Simulation summary

According to DFT-r2SCAN, V<sub>4</sub>GaAlN<sub>2</sub> [P-6m2] has a theoretical density of 5.930 g/cc, a mean nearest-neighbour (NN) spacing of 2.168 Å, a lattice parameter a of 2.862 Å, a cell parameter along the c axis of 12.97 Å and a mean distance between the vanadium site and the 3 closest atoms of 1.992 Å. At the DFT-PBEsol level, Ca2ZnNSb [P21/m] shows an elastic Debye temperature θ<sub>D</sub> of 331.9 K. At the r2SCAN+U level, CuMn<sub>2</sub>V<sub>3</sub>(PO<sub>4</sub>)<sub>6</sub> [P1] shows an elastic constant C<sub>44</sub> of 54.4 GPa, an elastic constant C<sub>55</sub> of 52.9 GPa, an elastic constant C<sub>66</sub> of 56.1 GPa, an elastic constant C<sub>14</sub> of -7.2 GPa, an elastic constant C<sub>15</sub> of -9.8 GPa and an elastic constant C<sub>16</sub> of -6.3 GPa. According to DFT-r2SCAN, potassium magnesium carbonate (K<sub>2</sub>Mg(CO<sub>3</sub>)<sub>2</sub>) [R-3m] (remark: without LO-TO splitting) has a maximum zone-center phonon frequency (no LO-TO splitting) of 1444 1/cm. At the r2SCAN with HSE06 band edges level, a Ti antisite on the Zn site in ilmenite-type zinc metatitanate [R-3] (at the chemical potential limit most favorable to the defect) (remark: further charges may be stable) shows a ΔE<sub>f</sub>(q = +2) with the Fermi energy at the VBM of -6.19 eV and a ΔE<sub>f</sub>(q = 0) with the Fermi energy at the VBM of 1.30 eV. At the SOGGA level, Ta<sub>2</sub>WGe<sub>2</sub> [P4/mbm] shows a formation energy of -0.20 eV atom⁻¹. According to DFT-HSE06, CaMgC<sub>2</sub>N<sub>4</sub> [R-3m] has an electron effective mass m* of 0.76 m_0. According to r2SCAN+U, titanium trifluoride (TiF<sub>3</sub>) [Cmmm] has a hole effective mass along [100] of 4.1 m_0, an effective mass of holes in the b direction of 9.0 m_0 and a m<sub>h</sub>* along c of 20 m_0. According to DFT-r2SCAN, Na<sub>2</sub>Ba<sub>2</sub>B<sub>10</sub>O<sub>17</sub>(OH)<sub>2</sub> [C2] has an energy above hull (E<sub>hull</sub>) of 0.0 meV/atom, a cohesive energy of 6.22 eV atom⁻¹ and a theoretical density of 3.42 g/cc. At the DFT-r2SCAN level, CaMoON<sub>2</sub> [P1] shows an energy above hull (E<sub>hull</sub>) of 89 meV/atom, a cohesive energy of 5.49 eV atom⁻¹ and a theoretical density of 4.86 g/cc. According to r2SCAN+rVV10, Rb<sub>2</sub>CdGaSb<sub>2</sub> [Ibam] has an ε<sub>2</sub> at 0.5 eV excluding the intraband (Drude) term of 0.07, an ε<sub>2</sub> at 0.75 eV excluding the intraband (Drude) term of 11, an ε<sub>2</sub> at 1 eV excluding the intraband (Drude) term of 7.1, an ε<sub>2</sub> at 1.25 eV excluding the intraband (Drude) term of 3.3, an ε<sub>2</sub> at 1.5 eV excluding the intraband (Drude) term of 4.3 and an ε<sub>2</sub> at 2 eV excluding the intraband (Drude) term of 15. At the r2SCAN+rVV10 level, C<sub>4</sub>H<sub>11</sub>BBrF<sub>4</sub>N [P2<sub>1</sub>/m] shows an elastic constant C<sub>46</sub> of -0.7 GPa.